V3Cr3Ga2 (space group R32) by r2SCAN meta-GGA → plasma frequency 2.48 eV, rms Fermi velocity 2.69 ×10⁵ m/s, resistivity times mean free path 23.2 ×10⁻¹⁶ Ω m², lowest plasma frequency 2.17 eV, highest plasma frequency 2.63 eV, resistivity times mean free path along best axis 21.8 ×10⁻¹⁶ Ω m²
Al4 Ta1 V2 (space group I4/mmm) by r2SCAN meta-GGA → bulk modulus 138 GPa